Calculated properties

C15 NbCr2 by DFT-r2SCAN → unit-cell volume 330.5 Å³, number of formula units Z 8
Sc7Ge2Te2 (Imm2) by r2SCAN+rVV10 → unit-cell volume 488.4 Å³, number of atoms in the cell 22
tetragonal Cs3 F2 O5 Pa2 (I4/mmm, No. 139) by DFT-r2SCAN → unit-cell volume 483.4 Å³, number of atoms in the cell 24
monoclinic S4 W1 Zr1 (Cm, No. 8) by GFN1-xTB (tight binding) (remark: doubtful: it relaxed to a cell whose proportions differ from the given one's by over 8%) → unit-cell volume 227.3 Å³, number of atoms in the cell 12, volume per atom 18.94 Å³
beta-Ni3Sb (Fm-3m, No. 225) by DFT-PBE → unit-cell volume (Z = 4) 208.9 Å³
tetragonal Ag4 Al1 La5 (P4/mmm, No. 123) by DFT-r2SCAN → unit-cell volume 277.4 Å³, number of atoms in the cell 10
orthorhombic As1 Ca2 Ge1 Pd4 (Pmn21, No. 31) by DFT-r2SCAN → unit-cell volume (Z = 2) 295.7 Å³
trigonal Cr1 O8 S2 Tl1 (P-3m1, No. 164) by DFT-r2SCAN → unit-cell volume (Z = 1) 179.6 Å³
tetragonal Al2 As4 Sn1 Zn1 (I-4, No. 82) by DFT-r2SCAN → unit-cell volume 384.3 Å³, number of formula units Z 2
Ca2TeF2 (P-3m1) by r2SCAN+SOC → unit-cell volume 104.3 Å³, number of formula units Z 1
tetragonal Mg1 S3 Ta6 (I4/mmm, No. 139) by r2SCAN+rVV10 → unit-cell volume 353.2 Å³, number of atoms in the cell 20
trigonal Al2 As1 In4 N5 (P3m1, No. 156) by PET-MAD-S 1.6 (machine-learned potential) → unit-cell volume (12 atoms) 187.0 Å³, volume per atom 15.59 Å³
rhombohedral Au2 Pd1 Zn2 (R-3m, No. 166) by DFT-HSE06 → unit-cell volume (hexagonal axes) 234.6 Å³, number of atoms in the cell 15
hexagonal Al3 Ir2 Y1 (P6/mmm, No. 191) by vdW-DF3-opt1 → unit-cell volume (6 atoms) 101.7 Å³
AgCuCoSn (Pmmm) by DFT-r2SCAN → unit-cell volume 59.02 Å³, number of formula units Z 1
cinnabar CdTe (P3121) by PET-MAD-S 1.6 (machine-learned potential) → unit-cell volume (Z = 3) 188.2 Å³
monoclinic Al6 As6 Ga1 In3 Sb4 (C2, No. 5) by DFT-HSE06 → unit-cell volume 1079 Å³, number of atoms in the cell 40
ZrTe (Fm-3m) by vdW-DF-cx → unit-cell volume 200.4 Å³, number of atoms in the cell 8
monoclinic CuF2 (P21/c, No. 14) by r2SCAN-L → unit-cell volume 70.26 Å³, number of atoms in the cell 6, volume per atom 11.71 Å³
monoclinic In1 Li2 Na3 O4 (C2, No. 5) by DFT-r2SCAN → unit-cell volume 280.3 Å³, number of atoms in the cell 20
CdZnSeS (I212121) by r2SCAN+rVV10 → unit-cell volume 376.8 Å³, number of formula units Z 4
Hf5Te3 (P63/mcm) by DFT-r2SCAN → unit-cell volume 347.4 Å³, number of formula units Z 2
orthorhombic Ge1 Si2 Sn2 (Imm2, No. 44) by DFT-PBEsol → unit-cell volume 517.9 Å³, number of atoms in the cell 20
tetragonal P1 W3 (I-42m, No. 121) by DFT-PBE → unit-cell volume (32 atoms) 473.3 Å³, volume per atom 14.79 Å³
monoclinic Bi1 Cl6 Na3 (C2, No. 5) by r2SCAN+rVV10 → unit-cell volume (Z = 2) 529.6 Å³
chalcopyrite ZnSnAs2 (I-42d, No. 122) by DFT-HSE06 → unit-cell volume (16 atoms) 407.3 Å³
c-Zr3N4 (I-43d, No. 220) by rVV10 → unit-cell volume 320.9 Å³, number of atoms in the cell 28
tetragonal Ge1 Si9 (I-4, No. 82) by GFN1-xTB (tight binding) → unit-cell volume (20 atoms) 444.5 Å³, volume per atom 22.23 Å³
anatase (TiO2) by DFT-r2SCAN → unit-cell volume (Z = 4) 137.5 Å³, volume per atom 11.46 Å³
δ-NbN by r2SCAN+rVV10 → unit-cell volume (Z = 4) 87.67 Å³, volume per atom 10.96 Å³
monoclinic Mo4 O11 (Pc, No. 7) by r2SCAN+U → unit-cell volume (Z = 2) 454.2 Å³
rhombohedral Cl3 Na1 Sn1 (R3m, No. 160) by DFT-r2SCAN → unit-cell volume (hexagonal axes) 498.4 Å³, number of atoms in the cell 15